{"compound": "ordered WS1.5Te0.5", "space_group": "Cm", "system": "2D sheet, 1 layer", "method": "rVV10", "cleavage energy [J/m^2]": 0.47}
{"compound": "PbMnBr4", "space_group": "P2/m", "system": "2D sheet, 1 layer", "method": "rVV10", "cleavage energy [J/m^2]": 0.24}
{"compound": "ZrV2SnSe8", "space_group": "C2", "system": "2D sheet, 2 layers", "method": "r²SCAN+D3(BJ)", "cleavage energy [J/m^2]": 0.35}
{"compound": "Hf3S3Se2Te", "space_group": "Cm", "system": "2D sheet, 2 layers", "method": "HSE06+D3", "cleavage energy [J/m^2]": 0.25}
{"compound": "Na2UI6", "space_group": "R-3", "system": "sheet, 1 layer", "method": "LDA+U", "remark": "doubtful: the reference from which the result counts may be unsound", "cleavage energy [J/m^2]": -0.03}
{"compound": "ordered Zr0.25Ti0.75Te2", "space_group": "R-3m", "system": "2D sheet, 2 layers", "method": "r²SCAN+D3(BJ)", "cleavage energy [J/m^2]": 0.38}
{"compound": "Ti2Sn3Se10", "space_group": "C2/m", "system": "sheet, 2 layers", "method": "rVV10", "cleavage energy [J/m^2]": 0.42}
{"compound": "ZrSSe", "space_group": "Pmn21", "system": "2D sheet, 5 layers", "method": "r²SCAN+D3(BJ)-ATM", "cleavage energy [J/m^2]": 0.27}